monoclinic La8Rh3Ir2 (C2/m) / r²SCAN / bulk modulus under hydrostatic loading: 34.4 GPa